{"compound": "LaYO3", "space_group": "C2/m", "method": "DFT (LDA)", "remark": "doubtful: it includes the strain energy of another functional's geometry", "energy of mixing from La2O3 and Y2O3 in the P-3m1 structure [meV/atom]": 27.73}